Calculated properties

We ran TPSS on NaCl-type erbium phosphide (remark: not the ground state) and found that its cell volume V (8 atoms) is 175.9 Å³.
When Nb3Pd2Cu (space group P4/mmm) is calculated with r²SCAN, the cell volume V (6 atoms) is 93.90 Å³.
When RhSbS (space group P213) is calculated with r2SCAN+rVV10, the cell volume V is 221.2 Å³, the number of formula units Z is 4 and the volume per atom is 18.43 Å³.
When perovskite SrIrO3 is calculated with GGA-PBEsol, the cell volume V is 242.0 Å³ and the number of atoms in the cell is 20.
When tetragonal sodium silver fluoride NaAgF4 (space group I4/mcm, No. 140) is calculated with MS0, the cell volume V (24 atoms) is 318.1 Å³.
When trigonal KCoAu3C6N6 (space group P312, No. 149) is calculated with GGA-PBEsol (remark: doubtful: the run may have ended in a false, metastable or unconverged electronic or spin state), the cell volume V is 290.4 Å³, the number of formula units Z is 1 and the volume per atom is 17.08 Å³.
When monoclinic zirconium tungsten sulfide ZrWS4 (space group Cm, No. 8) is calculated with optB86b-vdW, the cell volume V is 235.8 Å³ and the number of atoms in the cell is 12.
When tetragonal Ba2V4As3Te (space group P4/mmm, No. 123) is calculated with r²SCAN, the cell volume V is 464.2 Å³, the number of formula units Z is 2 and the volume per atom is 23.21 Å³.
When Ga2AlAs3 (space group Cm) is calculated with r²SCAN, the cell volume V is 547.1 Å³, the number of formula units Z is 4 and the volume per atom is 22.80 Å³.
We ran r²SCAN on ReSiO4 (space group I41md) and found that its cell volume V (Z = 4) is 229.4 Å³.
When monoclinic BaGaH4I (space group C2/m, No. 12) is calculated with r²SCAN, the cell volume V (Z = 4) is 565.0 Å³.
When ZrNb3Si4 (space group Pm) is calculated with LDA, the cell volume V (8 atoms) is 123.4 Å³.